Simulation summary

MoAlB4 [P6/mmm] (-1.6% uniaxial strain along [1-100]) was studied in r²SCAN, where its lowest q = 0 optical phonon frequency ν_opt (minus sign if imaginary) equals 138.4 cm-1.
Within r²SCAN, SrMgPd2Ga [I-4m2] is found to have an average QTAIM atomic volume of Sr of 19.2 Å³, an average QTAIM atomic volume of Mg of 6.7 Å³, an average QTAIM atomic volume of Pd of 29.3 Å³ and an average QTAIM atomic volume of Ga of 20.0 Å³.
A15 Ta3Pt was studied in PET-MAD-S 1.6 (machine-learned potential), where its Hill shear modulus equals 36.21 GPa, its polycrystalline Young's modulus (Hill) equals 101.9 GPa, its second-order elastic constant C11 equals 316.2 GPa, its second-order elastic constant C12 equals 115.0 GPa, its second-order elastic constant C44 equals 15.23 GPa and its maximum phonon frequency at Γ (simulation cell) equals 254.8 cm-1.
Within r²SCAN+rVV10, Fm-3m CaSe(100) on I4/mmm Ba3In2O6(001) is found to have a work of separation W_sep of 1.28 J/m2, a shortest interatomic distance across the interface of 2.39 Å and an interface dipole Δ of 1.90 eV.
orthorhombic Y2Mo3O12 [Pbcn] was studied in r²SCAN, where its average phonon frequency of the Y atoms equals 183 cm-1, its average phonon frequency of the Mo atoms equals 302 cm-1 and its average phonon frequency of the O atoms equals 415 cm-1.
Within r²SCAN+rVV10 with HSE06 band edges, a Se substitutional on Cl (Se_{Cl}) in AlICl6 [P2_1] (site 2a at 0.31 0.71 0.47, in equilibrium with the phases into which the crystal would decompose) (remark: further charges may be stable) is found to have a defect formation energy at the valence band maximum (q = 0) of 2.82 eV and a defect formation energy at the valence band maximum (q = -1) of 4.91 eV.
Tl3CeSe3 [P21/m] was studied in r²SCAN+rVV10, where its magnitude of the spin contribution to the cerium magnetic moment in the presence of SOC equals 0.98 Bohr magnetons.
Within optB86b-vdW, CrPt12 [Im-3] (remark: not the ground state) is found to have an electronic DOS in a window of about ±0.4 eV centered on the Fermi energy of 1.342 states/eV per atom, a spin polarization near EF of 18.38 % and a largest local spin magnetic moment μ_spin of 1.403 Bohr magnetons.
Within r²SCAN, Sr2Pt7AlAs3 [I-4m2] is found to have a Sr 4d partial density of states at the Fermi level per eV per Sr atom of 0.15, a Pt 5d partial density of states at the Fermi level per eV per Pt atom of 0.35, an Al 3p partial density of states at the Fermi level per eV per Al atom of 0.082, an As 4s partial density of states at the Fermi level per eV per As atom of 0.030 and an As 4p partial density of states at the Fermi level per eV per As atom of 0.34.
Zr2Ir [Pnma] was studied in r²SCAN, where its mean Bader effective charge QB of Zr equals 1.45 e and its mean Bader effective charge QB of Ir equals -2.90 e.
Within r²SCAN+U, K2TlUCl8 [P2/m] is found to have a U–Cl nearest-neighbor distance of 2.53 Å, a K–Cl nearest-neighbor distance of 2.95 Å and a Tl–Cl nearest-neighbor distance of 2.97 Å.
CaPd10P3 [Fm-3m] was studied in r²SCAN, where its DOS at EF equals 0.22 per eV per atom.